DFT results

1. orthorhombic Fe$_{3}$Pd$_{2}$Pt [No. 47]: DFT (r2SCAN) magnetic moment 1.72 μ_B/atom
2. rhombohedral Cs$_{3}$LaBr$_{6}$ [No. 167]: DFT (r2SCAN) magnetic moment 0.00 μ_B/atom
3. rhombohedral SrSn$_{2}$As$_{2}$ [No. 166]: rev-vdW-DF2 magnetic moment 0.00 μ_B/atom
4. hexagonal YAgSn [No. 186]: DFT (r2SCAN) magnetic moment 0.00 μ_B/atom